W5Si3(101)–NiAl(110) interface by r²SCAN+rVV10 -> work of separation W_sep 3.45 J/m^2, work of adhesion (capped at twice the metal surface energy) 3.45 J/m^2, angle of contact 43 °, interfacial separation 1.95 angstrom
SrP(10-10)/TaON(111) by r²SCAN+rVV10 -> work of separation W_sep 1.33 J/m^2, shortest film–substrate distance 2.32 angstrom, interface dipole potential -2.16 eV
TaN-ended Ta2N(−12−11)–Mo(110) interface by r²SCAN+rVV10 -> work of separation W_sep 4.60 J/m^2, work of adhesion (capped at twice the metal surface energy) 4.60 J/m^2, angle of contact 69 °, interfacial separation 2.28 angstrom
Cu(001) on YOF(0001) (rhombohedral oxyfluoride structure) by r²SCAN+rVV10 (remark: this method failed a lab check: a work of adhesion's change between two substrates) -> work of separation W_sep 0.49 J/m^2, work of adhesion (capped at twice the metal surface energy) 0.49 J/m^2, angle of contact 139 °
Ca3SiO(100)/Si(110) by r²SCAN+rVV10 -> work of separation W_sep 1.91 J/m^2, shortest film–substrate distance 2.23 angstrom, interface dipole potential -2.77 eV
BaS(100)/BaAl2O4(0001) by r²SCAN+rVV10 -> work of separation W_sep 1.35 J/m^2, shortest film–substrate distance 2.33 angstrom, interface dipole potential -0.94 eV
SiGe(110)/YNiSb(110) by r²SCAN+rVV10 -> work of separation W_sep 2.03 J/m^2, shortest film–substrate distance 2.26 angstrom, interface dipole potential 1.41 eV
Zr2Se(010)/Cr3Si(111) by r²SCAN+rVV10 -> work of separation W_sep 3.80 J/m^2, shortest film–substrate distance 2.42 angstrom, work function of the film minus that of the substrate -0.44 eV
Ti3B4(001)/KI(100) by r²SCAN+rVV10 (remark: this method failed a lab check: work of separation) -> work of separation W_sep 0.33 J/m^2
HfN(001)–Ru(0001) interface by r²SCAN+rVV10 -> work of separation W_sep 3.87 J/m^2, work of adhesion (capped at twice the metal surface energy) 3.87 J/m^2, angle of contact 78.8 °, interfacial separation 2.33 angstrom
ZnSe(110)/YScO3(100), lattice match 2 by r²SCAN+rVV10 -> work of separation W_sep 1.16 J/m^2, shortest film–substrate distance 1.97 angstrom, interface dipole potential 1.12 eV
Ir(111)/GeSb2Te4(0001) by r²SCAN+rVV10 (remark: this method failed a lab check: work of separation) -> work of separation W_sep 1.74 J/m^2
Dy(10-11)/Sr2Sn(101) by r²SCAN+rVV10 (remark: this method failed a lab check: work of separation) -> work of separation W_sep 1.45 J/m^2
Bi2Te2S(0001)/GaP(110) by r²SCAN+rVV10 -> work of separation W_sep 0.28 J/m^2, shortest film–substrate distance 3.24 angstrom, interface dipole potential -0.33 eV
Pt2Si(112)/BiFeO3(11-20) by r²SCAN+rVV10 (remark: this method failed a lab check: work of separation) -> work of separation W_sep 1.89 J/m^2
Li(110) on TiB(101) (FeB structure) by r²SCAN+rVV10 -> work of separation W_sep 2.54 J/m^2, work of adhesion (capped at twice the metal surface energy) 1.10 J/m^2, angle of contact 0 °, interfacial separation 1.35 angstrom